Computed values

| Crystal | Symmetry | System | Functional | Remark | Result |
|---|---|---|---|---|---|
| Ca5GeP2 | P21/m | - | r²SCAN | - | ρ 2.62 g/cm³; decomposition energy (negative if stable) 20 meV per atom; E_coh per atom 3.72 eV/atom |
| BaIn2Te2Se2 | Cccm, orthorhombic | - | r²SCAN+rVV10 | - | Ba 5p PDOS per atom integrated over occupied states 6.0; mean energy of the filled barium 5p states measured from the valence band edge -12.61 eV; In 5s PDOS per atom integrated over occupied states 1.1; mean energy of the filled indium 5s states measured from the valence band edge -5.39 eV; In 5p PDOS per atom integrated over occupied states 1.7; Te 5s PDOS per atom integrated over occupied states 1.8 |
| Fe2Ni9Ir | P4/mmm, tetragonal | - | r²SCAN | - | Fermi-level density of states 0.87 per eV per atom |
| Ca2Ir4GeP3 | P-4m2, tetragonal | - | r²SCAN | - | unscreened Drude ħω_p 3.71 eV; lowest principal unscreened plasma frequency 1.84 eV; position of the lowest plasmon resonance 19.87 eV; plasmonic figure of merit −ε′/ε″ at 633 nm 0.22; solar absorptance of an opaque sample 44 %; VLT (10 nm film) 35 % |
| RhGaGe | Ima2, orthorhombic | - | r²SCAN | - | CIE 1976 lightness 80; a* coordinate in CIELAB color space 1; b* coordinate in CIELAB colour space 9; CIELAB chroma 9 |
| C4H16In2N2S7Sb2 | C2/c, monoclinic | - | r²SCAN+rVV10 | - | single-crystal elastic constant C44 6.4 GPa; single-crystal elastic constant C55 9.0 GPa; single-crystal elastic constant C66 8.8 GPa; single-crystal elastic constant C15 -0.5 GPa; single-crystal elastic constant C25 -0.3 GPa; single-crystal elastic constant C35 1.0 GPa |
| Mo7C2 | Pmma, orthorhombic | no spin | r²SCAN | - | ρ 9.55 g/cm³; E_coh per atom 6.08 eV/atom; N(EF) 0.484 per eV per atom |
| Zr2CrSi2 | C2/m, monoclinic | - | r²SCAN | - | Zr 4d PDOS per atom integrated over occupied states 3.1; occupied Zr 4d band center relative to the Fermi level -2.13 eV; Cr 3d PDOS per atom integrated over occupied states 5.1; occupied Cr 3d band center relative to the Fermi level -2.11 eV; Si 3p PDOS per atom integrated over occupied states 3.0; occupied Si 3p band center relative to the Fermi level -3.35 eV |
| CuWO4 | P-1, triclinic | at 300 K | r²SCAN | - | median free path of the heat carriers 44 nm; median velocity of the phonons responsible for heat conduction 2.5 km/s; median τ of heat-carrying phonons 15 ps |
| Zr2Co2In | P4/mbm, tetragonal | (110) slab, a half-occupied layer of In termination above Zr | r²SCAN | - | work function Φ 4.03 eV |
| Ca2ThS4 | Cmmm | -3% uniaxial strain along [001] | r²SCAN+D3(BJ)-ATM | without LO-TO splitting | highest-frequency Γ mode without LO–TO splitting 292 cm^-1 |
| Zr3AuN | Cmcm | - | r²SCAN | - | Zr 4d PDOS per atom integrated over occupied states 2.9; occupied Zr 4d band center relative to the Fermi level -2.31 eV; Au 5d PDOS per atom integrated over occupied states 9.4; occupied Au 5d band center relative to the Fermi level -5.43 eV; N 2p PDOS per atom integrated over occupied states 4.1; occupied N 2p band center relative to the Fermi level -4.89 eV |